Computed values

Compound  Space group  Case  Functional  Remark  Result
Y<sub>5</sub>Ir<sub>2</sub>Bi  I4/mcm, no. 140  -  r2SCAN  metallic, and in good metals electrons carry most of the heat  bulk modulus divided by modulus of rigidity 2.88; longitudinal sound velocity 3.28 km s⁻¹; S-wave velocity V<sub>S</sub> 1.60 km s⁻¹; Debye-averaged speed of sound 1.79 km s⁻¹; Debye characteristic temperature 180 K; minimum lattice thermal conductivity 0.41 W m-1 K-1
PtZnGe  F-43m, no. 216  -  r2SCAN  -  Ge 4p orbital occupancy per atom 3.0; mean energy of the filled germanium 4p states measured from the Fermi level -3.80 eV
Sc<sub>4</sub>BS<sub>3</sub>  Cmmm, no. 65  -  r2SCAN  metallic, and in good metals electrons carry most of the heat  electronic thermal conductivity from the Wiedemann–Franz law at 300 K 37 W m-1 K-1; bulk modulus divided by modulus of rigidity 1.38; longitudinal sound velocity 7.68 km s⁻¹; S-wave velocity V<sub>S</sub> 4.66 km s⁻¹; Debye-averaged speed of sound 5.15 km s⁻¹; Debye characteristic temperature 595 K; minimum lattice thermal conductivity 1.4 W m-1 K-1
non-crystalline La<sub>2</sub>Si<sub>2</sub>O<sub>7</sub>  -  zinc at the lanthanum position  HSE06  this method failed its lab check; a learned potential made the glass; the carrier often lies away from the defect  SD of the (0/-1) level above E<sub>V</sub> over sites 0.21 eV
FeBSe<sub>3</sub>  Cc, no. 9  -  r²SCAN+rVV10  -  magnetic moment 0.00 μB/atom
Hf2Si0.5Ga0.5  I4/mcm  random alloy  r2SCAN  -  heat of formation -0.63 eV/atom
Ni<sub>3</sub>Pd<sub>3</sub>Sn<sub>2</sub>  Pmm2, no. 25  1:1 superlattice  mBEEF  doubtful: it includes the strain energy of another functional's geometry  heat of formation -0.31 eV/atom
Ge<sub>2</sub>SiP<sub>4</sub>  Pnma, no. 62  -  r²SCAN+rVV10  -  crystallographic density D<sub>x</sub> 3.30 g/cm³; energy relative to the most stable decomposition products 34 meV per atom; E<sub>coh</sub> per atom 3.93 eV/atom
YInTeSe  R3m, no. 160  T = 300 K  r²SCAN+rVV10  -  upper cut-off frequency enclosing 50% of the integrated spectral thermal conductivity κ(ω) for 100 nm grains 37 1/cm; upper cut-off frequency enclosing 90% of the integrated spectral thermal conductivity κ(ω) for 100 nm grains 156 1/cm
Al<sub>0.6</sub>Ca<sub>0.4</sub>O<sub>1.3</sub> gate dielectric on GaN  -  -  r²SCAN with hybrid band edges  a learned potential made the glass; this method failed a lab check: barrier for electrons  conduction band offset (Al<sub>0.6</sub>Ca<sub>0.4</sub>O<sub>1.3</sub> relative to GaN) 2.089 eV
Cu2Cd0.25Zn0.75GeS4  Pmn21  random alloy  r2SCAN  -  average Cd–S bond length 2.52 angstrom; average Zn–S bond length 2.36 angstrom
Ag<sub>2</sub>AlS<sub>3</sub>  Imm2, no. 44  -  r2SCAN  metallic, and in good metals electrons carry most of the heat  bulk modulus divided by modulus of rigidity 4.17; longitudinal sound velocity 4.41 km s⁻¹; S-wave velocity V<sub>S</sub> 1.88 km s⁻¹; Debye-averaged speed of sound 2.12 km s⁻¹; Debye characteristic temperature 227 K; minimum lattice thermal conductivity 0.58 W m-1 K-1
NbNiB<sub>4</sub>  Cmmm, no. 65  -  HSE06  -  electronic DOS in a window of about ±0.4 eV centered on the Fermi energy 0.268 states/eV per atom
BaTa<sub>2</sub>O<sub>6</sub>  Pmma, no. 51  free holes  r²SCAN+SOC  -  Seebeck coefficient (1e+18 cm⁻³ doping, 900 K) 832 μV/K; Seebeck coefficient (1e+19 cm⁻³ doping, 900 K) 633 μV/K; Seebeck coefficient (1e+20 cm⁻³ doping, 900 K) 435 μV/K; Seebeck coefficient (1e+21 cm⁻³ doping, 900 K) 236 μV/K
Cu8In  I4/mmm  -  anisotropic Eliashberg theory in r²SCAN  -  anisotropic Eliashberg Tc with the r2SCAN functional (incl. SOC correction, if any) 0.0 K
Ga<sub>3</sub>Al<sub>3</sub>P<sub>4</sub>Sb<sub>2</sub>  P3m1, no. 156  -  HSE06  -  heat of formation -0.41 eV/atom
InAl<sub>2</sub>P<sub>3</sub>  Cc, no. 9  T = 300 K  r2SCAN  -  lattice contribution to the thermal conductivity parallel to a 25 W m-1 K-1; lattice contribution to the b-axis thermal conductivity 22 W m-1 K-1; κ<sub>L</sub> along c 26 W m-1 K-1
Sc<sub>2</sub>Te<sub>3</sub>  Fddd, no. 70  (001) surface plane, 18.2 Å slab  HISS  -  surface electron affinity χ 4.22 eV
Ca<sub>3</sub>Au<sub>8</sub>Ga<sub>3</sub>  C2/m, no. 12  -  r2SCAN  -  shear modulus μ 25.5 GPa; E 69.8 GPa; transverse contraction ratio 0.37; crystallographic density D<sub>x</sub> 11.3 g/cm³; inverse volume compressibility 86.6 GPa; universal anisotropic index 0.27
Zr<sub>3</sub>O<sub>3</sub>N<sub>2</sub>  Cm, no. 8  -  r2SCAN  -  maximum Pockels coefficient r<sub>max</sub> 2.59 pm/V; maximum electro-optic figure of merit n³r 33.8 pm/V; maximum electro-optic figure of merit n³r/ε (ε along the field) 1.75 pm/V
Mg<sub>2</sub>SnS<sub>4</sub>  Pnma, no. 62  hydrogen at an interstitial site  DD-RSH-CAM  further charges may be stable  (+1/-1) level relative to the valence band maximum 2.70 eV; (+1/-1) level's depth below the conduction band minimum 1.18 eV
Y8C3O  R-3m  -  r²SCAN+rVV10  -  density of electronic states at ε<sub>F</sub> 0.57 per eV per atom
ScCu  Cmcm  -  r2SCAN  -  Sc 3d orbital occupancy per atom 1.9; mean energy of the filled scandium 3d states measured from the Fermi level -1.77 eV; Cu 3d orbital occupancy per atom 9.7; mean energy of the filled copper 3d states measured from the Fermi level -3.53 eV
HfSeH<sub>2</sub>  R-3m, no. 166  -  PET-OMAD-S+D3(BJ) (machine-learned potential)  without LO-TO splitting  top zone-centre optical mode 1386 1/cm
PbPdO<sub>2</sub>  Imma, no. 74  free holes  HSE06+SOC  -  maximum power factor divided by relaxation time at 300 K 2.5 ×10¹⁰ W/(m K² s); maximum power factor divided by relaxation time at 600 K 7.0 ×10¹⁰ W/(m K² s); maximum power factor divided by relaxation time at 900 K 13 ×10¹⁰ W/(m K² s)
Cd2TeSe  R3m  -  r²SCAN+rVV10 shifted to the HSE06 gap  -  ordinary refractive index at 589 nm 2.76; refractive index at 589 nm for light polarized along c 2.81
SrPd<sub>2</sub>Bi<sub>2</sub>  C2/m, no. 12  -  r²SCAN+rVV10  -  imaginary part of the interband dielectric function at 0.5 eV 15; imaginary part of the interband dielectric function at 0.75 eV 18; imaginary part of the interband dielectric function at 1 eV 17; imaginary part of the interband dielectric function at 1.25 eV 16; imaginary part of the interband dielectric function at 1.5 eV 17; imaginary part of the interband dielectric function at 2 eV 15
Pu<sub>3</sub>Br<sub>3</sub>Cl<sub>4</sub>  I-43d, no. 220  -  r²SCAN+U  -  modulus of the chlorine nuclear quadrupole coupling e²Qq/h 9.75 MHz; highest nuclear quadrupole resonance frequency of chlorine 4.88 MHz
BaNi<sub>2</sub>Ge  Pmmn, no. 59  -  r2SCAN  -  L* value 76; CIE 1976 a* coordinate 2; CIELAB yellow-blue coordinate b* 6; CIE 1976 a,b chroma 6
CaAg<sub>2</sub>Ge<sub>2</sub>  I4/mmm, no. 139  -  r2SCAN  -  max. phonon frequency 264 1/cm; arithmetic mean of the phonon frequencies 127 1/cm; θ<sub>D</sub> (from mean phonon frequency) 243 K; widest gap in the phonon density of states 74 1/cm; zero-point energy 23.6 meV per atom; heat capacity per unit mass at constant volume and 298 K 0.300 kJ/(kg K)
Nb2V3Ir  P63/mmc  -  r2SCAN  -  unscreened free-electron (Drude) plasma energy 2.99 eV; minimum Drude plasma frequency over polarization directions 2.44 eV; lowest volume plasmon energy E<sub>p</sub> 9.93 eV; solar absorptance of an opaque sample 38 %; fraction of daylight transmitted by a 10-nm-thick film 12 %; spectral width of the hyperbolic regime 0.00 eV
Zr9O2N4  P-3c1  -  r2SCAN  -  bulk resistivity at room temperature 63.0 μΩ·cm